| Compound | Space group | Theory | Result |
|---|---|---|---|
| SrZnAl | Cmce | r²SCAN | principal component of the electric field gradient at the strontium site -1.23 ×10²¹ V/m²; EFG asymmetry (Sr) 0.86; magnitude of the Sr quadrupole coupling constant 9.08 MHz; Sr NQR frequency ν_NQR (highest line) 1.42 MHz; principal component of the electric field gradient at the zinc site 9.00 ×10²¹ V/m²; EFG asymmetry (Zn) 0.10 |
| monoclinic CoZn2AsO6 | C2/c | r2SCAN+U | principal component of the electric field gradient at the zinc site -2.80 ×10²¹ V/m²; EFG asymmetry (Zn) 0.23; magnitude of the Zn quadrupole coupling constant 8.27 MHz; Zn NQR frequency ν_NQR (highest line) 2.45 MHz; principal component of the electric field gradient at the cobalt site 3.50 ×10²¹ V/m²; EFG asymmetry (Co) 0.31 |
| rhombohedral KFeC2O6 | R-3 | r2SCAN+U | principal component of the electric field gradient at the carbon site 2.99 ×10²¹ V/m²; EFG asymmetry (C) 0.00; principal component of the electric field gradient at the oxygen site 12.5 ×10²¹ V/m²; EFG asymmetry (O) 0.95; magnitude of the O quadrupole coupling constant 7.75 MHz; O NQR frequency ν_NQR (highest line) 2.07 MHz |
| rhombohedral Al6Ga12Mo | R-3 | r²SCAN | principal component of the electric field gradient at the molybdenum site 6.03 ×10²¹ V/m²; EFG asymmetry (Mo) 0.00; magnitude of the Mo quadrupole coupling constant 3.21 MHz; Mo NQR frequency ν_NQR (highest line) 0.962 MHz; principal component of the electric field gradient at the aluminum site -1.97 ×10²¹ V/m²; EFG asymmetry (Al) 0.09 |
| orthorhombic Rh4Ni3Cr | Pmma | r²SCAN | principal component of the electric field gradient at the chromium site -1.06 ×10²¹ V/m²; EFG asymmetry (Cr) 0.58; magnitude of the Cr quadrupole coupling constant 3.86 MHz; Cr NQR frequency ν_NQR (highest line) 2.04 MHz |
| tetragonal SnCr3N | P-4m2 | r²SCAN | principal component of the electric field gradient at the tin site 4.47 ×10²¹ V/m²; EFG asymmetry (Sn) 0.00; principal component of the electric field gradient at the nitrogen site -0.92 ×10²¹ V/m²; EFG asymmetry (N) 0.00; magnitude of the N quadrupole coupling constant 0.455 MHz; N NQR frequency ν_NQR (highest line) 0.341 MHz |
| CaAg4Sn12 | Im-3 | r²SCAN | principal component of the electric field gradient at the calcium site 0.00 ×10²¹ V/m²; principal component of the electric field gradient at the silver site 3.37 ×10²¹ V/m²; EFG asymmetry (Ag) 0.00; principal component of the electric field gradient at the tin site -5.93 ×10²¹ V/m²; EFG asymmetry (Sn) 0.69 |
| TbCu4In | F-43m | r²SCAN | principal component of the electric field gradient at the terbium site 0.00 ×10²¹ V/m²; principal component of the electric field gradient at the copper site -5.49 ×10²¹ V/m²; EFG asymmetry (Cu) 0.00; magnitude of the Cu quadrupole coupling constant 29.2 MHz; Cu NQR frequency ν_NQR (highest line) 14.6 MHz; principal component of the electric field gradient at the indium site 0.00 ×10²¹ V/m² |
| monoclinic Ag2Pt3Ba8 | C2/m | r²SCAN | principal component of the electric field gradient at the silver site 1.88 ×10²¹ V/m²; EFG asymmetry (Ag) 0.79 |
| Rb4Br3F | P2/c | r2SCAN+rVV10 | principal component of the electric field gradient at the fluorine site -0.31 ×10²¹ V/m²; EFG asymmetry (F) 0.12 |
| hexagonal Al2Co3Y | P6/mmm | r²SCAN | principal component of the electric field gradient at the aluminum site 3.25 ×10²¹ V/m²; EFG asymmetry (Al) 0.86; magnitude of the Al quadrupole coupling constant 11.5 MHz; Al NQR frequency ν_NQR (highest line) 3.12 MHz |
| monoclinic NiZnP4O12 | C2/c | r2SCAN+U | principal component of the electric field gradient at the zinc site 2.13 ×10²¹ V/m²; EFG asymmetry (Zn) 0.25; magnitude of the Zn quadrupole coupling constant 6.29 MHz; Zn NQR frequency ν_NQR (highest line) 1.86 MHz; principal component of the electric field gradient at the nickel site -2.31 ×10²¹ V/m²; EFG asymmetry (Ni) 0.28 |
| tetragonal InPt2ScSr | I-4m2 | r²SCAN | principal component of the electric field gradient at the strontium site 7.46 ×10²¹ V/m²; EFG asymmetry (Sr) 0.00; magnitude of the Sr quadrupole coupling constant 55.0 MHz; Sr NQR frequency ν_NQR (highest line) 9.17 MHz; principal component of the electric field gradient at the scandium site 2.15 ×10²¹ V/m²; EFG asymmetry (Sc) 0.00 |
| Tl2HfCl2F4 | C2/m | r2SCAN+rVV10 | principal component of the electric field gradient at the chlorine site 6.15 ×10²¹ V/m²; EFG asymmetry (Cl) 0.23; magnitude of the Cl quadrupole coupling constant 12.1 MHz; Cl NQR frequency ν_NQR (highest line) 6.13 MHz; principal component of the electric field gradient at the fluorine site 2.84 ×10²¹ V/m²; EFG asymmetry (F) 0.82 |
| AgSbSCl2 | Cmcm | r2SCAN+rVV10 | principal component of the electric field gradient at the silver site -13.8 ×10²¹ V/m²; EFG asymmetry (Ag) 0.26; principal component of the electric field gradient at the antimony site 19.4 ×10²¹ V/m²; EFG asymmetry (Sb) 0.76; magnitude of the Sb quadrupole coupling constant 254 MHz; Sb NQR frequency ν_NQR (highest line) 70.0 MHz |
| tetragonal CoFeCaB2 | I-4m2 | r²SCAN | principal component of the electric field gradient at the calcium site -4.14 ×10²¹ V/m²; EFG asymmetry (Ca) 0.07; magnitude of the Ca quadrupole coupling constant 4.08 MHz; Ca NQR frequency ν_NQR (highest line) 0.874 MHz; principal component of the electric field gradient at the iron site 7.54 ×10²¹ V/m²; EFG asymmetry (Fe) 0.32 |
| monoclinic BaB2F8 | C2/m | r²SCAN | principal component of the electric field gradient at the barium site 9.49 ×10²¹ V/m²; EFG asymmetry (Ba) 0.79; magnitude of the Ba quadrupole coupling constant 54.2 MHz; Ba NQR frequency ν_NQR (highest line) 29.8 MHz; principal component of the electric field gradient at the boron site 0.171 ×10²¹ V/m²; EFG asymmetry (B) 0.85 |
| tetragonal Zn2Pd4TiHf | P4/mmm | r²SCAN | principal component of the electric field gradient at the hafnium site 0.12 ×10²¹ V/m²; EFG asymmetry (Hf) 0.00; magnitude of the Hf quadrupole coupling constant 9.61 MHz; Hf NQR frequency ν_NQR (highest line) 2.06 MHz; principal component of the electric field gradient at the titanium site 0.29 ×10²¹ V/m²; EFG asymmetry (Ti) 0.00 |
| monoclinic SmRbP4O12 | C2/c | r²SCAN | principal component of the electric field gradient at the rubidium site -2.97 ×10²¹ V/m²; EFG asymmetry (Rb) 0.70; magnitude of the Rb quadrupole coupling constant 9.58 MHz; Rb NQR frequency ν_NQR (highest line) 5.17 MHz |
| monoclinic Al4GaCu | C2/m | r²SCAN | principal component of the electric field gradient at the copper site 0.69 ×10²¹ V/m²; EFG asymmetry (Cu) 1; magnitude of the Cu quadrupole coupling constant 3.69 MHz; Cu NQR frequency ν_NQR (highest line) 2.13 MHz; principal component of the electric field gradient at the gallium site -3.31 ×10²¹ V/m²; EFG asymmetry (Ga) 0.81 |
| tetragonal Li8N2Te | I4_1md | r²SCAN | principal component of the electric field gradient at the nitrogen site -2.07 ×10²¹ V/m²; EFG asymmetry (N) 0.01; magnitude of the N quadrupole coupling constant 1.03 MHz; N NQR frequency ν_NQR (highest line) 0.771 MHz; principal component of the electric field gradient at the tellurium site 1.23 ×10²¹ V/m²; EFG asymmetry (Te) 0.54 |
| monoclinic CuAgCl4 | C2/c | r2SCAN+U+rVV10 | principal component of the electric field gradient at the silver site -3.82 ×10²¹ V/m²; EFG asymmetry (Ag) 0.83; principal component of the electric field gradient at the copper site -12.5 ×10²¹ V/m²; EFG asymmetry (Cu) 0.01; magnitude of the Cu quadrupole coupling constant 66.7 MHz; Cu NQR frequency ν_NQR (highest line) 33.3 MHz |
| monoclinic Mo2Nb6Ti | C2/m | r²SCAN | principal component of the electric field gradient at the titanium site -1.15 ×10²¹ V/m²; EFG asymmetry (Ti) 0.23; magnitude of the Ti quadrupole coupling constant 6.85 MHz; Ti NQR frequency ν_NQR (highest line) 1.46 MHz; principal component of the electric field gradient at the molybdenum site 1.49 ×10²¹ V/m²; EFG asymmetry (Mo) 0.49 |
| monoclinic Al3Ga4Ag | C2/m | r²SCAN | principal component of the electric field gradient at the silver site 1.30 ×10²¹ V/m²; EFG asymmetry (Ag) 0.03 |
| CuMn2F9 | C2/m | r2SCAN+U | principal component of the electric field gradient at the copper site 24.0 ×10²¹ V/m²; EFG asymmetry (Cu) 0.03; magnitude of the Cu quadrupole coupling constant 128 MHz; Cu NQR frequency ν_NQR (highest line) 63.8 MHz; principal component of the electric field gradient at the manganese site -4.04 ×10²¹ V/m²; EFG asymmetry (Mn) 0.02 |
| tetragonal Pt9CoZr2 | P4/mmm | r²SCAN | principal component of the electric field gradient at the zirconium site -0.14 ×10²¹ V/m²; EFG asymmetry (Zr) 0.00; magnitude of the Zr quadrupole coupling constant 0.585 MHz; Zr NQR frequency ν_NQR (highest line) 0.176 MHz; principal component of the electric field gradient at the cobalt site -3.04 ×10²¹ V/m²; EFG asymmetry (Co) 0.00 |
| monoclinic V2CuBaNa2O8 | C2/c | r2SCAN+U | principal component of the electric field gradient at the vanadium site 1.28 ×10²¹ V/m²; EFG asymmetry (V) 0.93; magnitude of the V quadrupole coupling constant 1.61 MHz; V NQR frequency ν_NQR (highest line) 0.313 MHz |
| hexagonal Au2Ag3La3 | P-62m | r²SCAN | principal component of the electric field gradient at the lanthanum site 3.72 ×10²¹ V/m²; magnitude of the La quadrupole coupling constant 18.5 MHz; La NQR frequency ν_NQR (highest line) 3.97 MHz; principal component of the electric field gradient at the silver site -10.4 ×10²¹ V/m²; EFG asymmetry (Ag) 0.93 |
| Ba3Ag2Bi4 | C2/m | r2SCAN+rVV10 | principal component of the electric field gradient at the silver site 6.03 ×10²¹ V/m²; EFG asymmetry (Ag) 0.28 |
| monoclinic C9H8BrIOSe | P2_1 | r2SCAN+rVV10 | principal component of the electric field gradient at the iodine site 104 ×10²¹ V/m²; EFG asymmetry (I) 0.03; magnitude of the I quadrupole coupling constant 1726 MHz; I NQR frequency ν_NQR (highest line) 518 MHz; principal component of the electric field gradient at the bromine site 72.7 ×10²¹ V/m²; EFG asymmetry (Br) 0.08 |
| Ca2Pt5Ga4 | Fmmm | r²SCAN | principal component of the electric field gradient at the calcium site -1.10 ×10²¹ V/m²; EFG asymmetry (Ca) 0.96; magnitude of the Ca quadrupole coupling constant 1.09 MHz; Ca NQR frequency ν_NQR (highest line) 0.210 MHz; principal component of the electric field gradient at the gallium site -9.71 ×10²¹ V/m²; EFG asymmetry (Ga) 0.62 |
| TlAtO3 | R3m | r²SCAN | principal component of the electric field gradient at the thallium site -0.021 ×10²¹ V/m²; EFG asymmetry (Tl) 0.00; principal component of the electric field gradient at the astatine site -59.0 ×10²¹ V/m²; EFG asymmetry (At) 0.00; principal component of the electric field gradient at the oxygen site 12.9 ×10²¹ V/m²; EFG asymmetry (O) 0.00 |